Simulation summary

Within PET-OMat-S (machine-learned potential), GaAl5AsP5 (Cm) is found to have a unit-cell volume of 404.7 Å³ and a number of formula units Z of 2.

Within PBEsol, Ca2Mg3Pd (R-3m) is found to have a unit-cell volume (hexagonal axes, Z = 3) of 431.2 Å³.

Within SevenNet-l3i5 (machine-learned potential), ordered UNI0.25Cl0.75 (I4mm) is found to have a unit-cell volume of 531.3 Å³ and a number of atoms in the cell of 24.

Within LDA, Sr2CuO3 (Immm) is found to have a unit-cell volume of 165.9 Å³, a number of atoms in the cell of 12 and a volume per atom of 13.83 Å³.

Within LDA, Cu2BiBr (P-6m2) is found to have a unit-cell volume (Z = 1) of 76.36 Å³ and a volume per atom of 19.09 Å³.

Within HSE06, Ca2Ge3O8 (C2/m) is found to have a unit-cell volume of 303.1 Å³ and a number of formula units Z of 2.

LaPd4Hg (F-43m) was studied in r2SCAN, where its unit-cell volume equals 451.3 Å³ and its number of atoms in the cell equals 24.

Within r2SCAN, Li5TlS4 (R-3m) is found to have a unit-cell volume (hexagonal axes) of 1125 Å³ and a number of atoms in the cell of 60.